DFT results

hexagonal B1 Ca3 O3 P1 (space group P63/mmc) was studied in r²SCAN, where its mean phonon frequency ⟨ω⟩ for Ca atoms equals 197 1/cm, its mean phonon frequency ⟨ω⟩ for B atoms equals 918 1/cm, its mean phonon frequency ⟨ω⟩ for P atoms equals 193 1/cm and its mean phonon frequency ⟨ω⟩ for O atoms equals 475 1/cm.

Within r²SCAN, orthorhombic O7 Sb1 Sc1 Y2 (space group Imma) is found to have a mean phonon frequency ⟨ω⟩ for Y atoms of 161 1/cm, a mean phonon frequency ⟨ω⟩ for Sc atoms of 290 1/cm, a mean phonon frequency ⟨ω⟩ for Sb atoms of 253 1/cm and a mean phonon frequency ⟨ω⟩ for O atoms of 436 1/cm.